Simulation summary

Formula & Symmetry & Functional & Cell volume per atom [Å³ per atom] \\
\hline
GaVS2 & P-6m2 & DFT-r2SCAN & 17 \\
CuAg4In & P4/mmm & DFT-r2SCAN & 17 \\
Ba4Si2Se3S5 & P1 & DFT-r2SCAN & 29 \\
RePtMo2S8 & P-6m2 & r2SCAN+D3(BJ) & 18 \\